DFT results

PBEsol predicts that Al2CaRu (P4/mmm) has a unit cell volume of 71.29 Å³, a number of formula units Z of 1 and a volume per atom of 17.82 Å³.

HSE12 gives Cu2LiY3 (P4/mmm) a unit cell volume of 136.8 Å³ and a number of formula units Z of 1.

r²SCAN gives AlInLa2Se4 (Pm) a unit cell volume of 207.4 Å³ and a number of atoms in the cell of 8.

PBE gives GaSnTa6 (Pm-3) a unit cell volume (Z = 1) of 145.5 Å³.

SevenNet-0 (machine-learned potential) gives V6MoRu (P4/mmm) a unit cell volume (Z = 1) of 109.2 Å³.

PBEsol predicts that Zr2TiRe8Al (P3m1) has a unit cell volume (Z = 1) of 197.2 Å³ and a volume per atom of 16.43 Å³.

rVV10 predicts that S4SiZr (P2/m) has a unit cell volume (6 atoms) of 125.8 Å³.

vdW-DF2 gives L12 Ir3Zr (Pm-3m) a unit cell volume (Z = 1) of 67.73 Å³ and a volume per atom of 16.93 Å³.

MS0 predicts that Ag3FrRb2Sb2 (R-3m) has a unit cell volume (hexagonal axes, 24 atoms) of 856.2 Å³ and a volume per atom of 35.67 Å³.

HSE06 gives Pb2Ta2O7 (lead pyrotantalate) (C2/m) a unit cell volume of 401.1 Å³, a number of formula units Z of 2 and a volume per atom of 18.23 Å³.

r²SCAN gives NiVZr2 (P4/mmm) a unit cell volume (Z = 1) of 70.52 Å³.

PBEsol gives fluorite-type AuIn2 a unit cell volume (12 atoms) of 280.3 Å³.